Computed values

Cr$_{2}$O$_{3}$ (space group No. 167) by BLYP -> local spin moment on Cr 2.27 μ_B; vs expt.: ordered moment 2.76 μB (for Cr, extrapolated to 0 K)